monoclinic barium cobalt oxide (Ba2Co2O5) (space group C2/c) | r2SCAN+U | volumetric mass density 5.38 g/cc
beta-Sn2P2O7 | r2SCAN | volumetric mass density 3.95 g/cc | signed distance to the hull of all other phases (positive above) -10 meV atom⁻¹ | E_coh per atom 5.08 eV/atom [expt.: Sn2P2O7 (amorphous): density = 4.009 g/cm³ (289.6 K, amorphous powder)]
tetragonal MgZr2Ru4In intermetallic (space group P4/mmm) | r2SCAN | volumetric mass density 9.18 g/cc | E_coh per atom 5.46 eV/atom | Fermi-level density of states 0.98 per eV per atom
trigonal YTh2HO5 (space group P3m1) | PBE | volumetric mass density 8.29 g/cc | signed distance to the hull of all other phases (positive above) 12 meV atom⁻¹ | E_coh per atom 7.18 eV/atom
orthorhombic lithium aluminum sulfide (LiAlS2) (space group Pna21) | r2SCAN | volumetric mass density 2.05 g/cc | signed distance to the hull of all other phases (positive above) -90 meV atom⁻¹ | E_coh per atom 4.24 eV/atom
hexagonal sodium calcium antimonide (NaCaSb) (space group P63/mmc) | r2SCAN+rVV10 | volumetric mass density 3.67 g/cc | signed distance to the hull of all other phases (positive above) 14 meV atom⁻¹ | E_coh per atom 2.99 eV/atom
rhombohedral KAl(CO3)2 (space group R-3) | r2SCAN+rVV10 | volumetric mass density 2.77 g/cc | signed distance to the hull of all other phases (positive above) -85 meV atom⁻¹ | E_coh per atom 5.85 eV/atom
orthorhombic uranium tantalum oxide (UTaO5) (space group Pma2) | r2SCAN | volumetric mass density 8.41 g/cc | signed distance to the hull of all other phases (positive above) 21 meV atom⁻¹ | E_coh per atom 7.26 eV/atom
rhombohedral cobalt chloride (CoCl2) (space group R-3m) | PBE | volumetric mass density 2.96 g/cc | signed distance to the hull of all other phases (positive above) -21 meV atom⁻¹ | E_coh per atom 3.24 eV/atom [expt.: density = 3.37 g/cm³ (298 K), cohesive energy = 3.47 eV per atom]
tetragonal sodium barium antimonide (Na5Ba2Sb3) (space group I4/mmm) | r2SCAN | volumetric mass density 3.96 g/cc | signed distance to the hull of all other phases (positive above) 24 meV atom⁻¹ | E_coh per atom 2.56 eV/atom
orthorhombic gadolinium nickel silicide (GdNiSi3) (space group Cmmm) | PBE | volumetric mass density 5.99 g/cc | signed distance to the hull of all other phases (positive above) -14 meV atom⁻¹ | E_coh per atom 5.11 eV/atom | Fermi-level density of states 0.27 per eV per atom
rhombohedral Cs7Cu2Bi3 intermetallic (space group R-3m) | r2SCAN | volumetric mass density 5.05 g/cc | E_coh per atom 1.99 eV/atom